First-principles data

TM run on Ag2CuSn (I4/mmm) finished: computed energy band gap = 0.0 eV
r2SCAN+U run on Cu3LaNi4O12 (Im-3) finished: computed energy band gap = 0.0 eV
HSE06 run on NiSi3Ti3 (C2/m) finished: computed energy band gap = 0.0 eV
HSE06 run on FSeY (R-3m) finished: computed energy band gap = 2.6 eV
LDA run on half-Heusler AsIrZr finished: computed energy band gap = 0.6 eV
HSE06 run on NiTi2Zn5 (I4/mmm), (110)-plane biaxial strain: -0.5% finished: computed energy band gap = 0.0 eV
HSE06+D3(BJ) run on Ga5In3S3Se5 (P3m1), (0001)-plane biaxial strain: -1.5% finished: computed energy band gap = 2.0 eV
revPBE run on CdGe2Na2S6 (Cc) (remark: it relaxed far from the starting structure) finished: computed energy band gap = 2.3 eV
HSE06 run on La4SiTe3 (P2/c) finished: computed energy band gap = 0.0 eV
HSE06 run on DyPm2Rb3Te6 (C2/m) (remark: 4f levels left out) finished: computed energy band gap = 1.9 eV
HSE06 run on FGdMoO4 (P21/c) finished: computed energy band gap = 5.3 eV
PBEsol run on ordered Cd0.5Zn0.5Te (Cm) finished: computed energy band gap = 0.8 eV